According to r2SCAN+U+rVV10, HgCrSbCl6 (P312, no. 149) has a unit cell volume (9 atoms) of 295.7 Å³ and a volume per atom of 32.85 Å³.
According to r2SCAN, InGe3N3 (C2/c, no. 15) has a volume of the unit cell of 997.4 Å³ and a number of atoms in the cell of 56.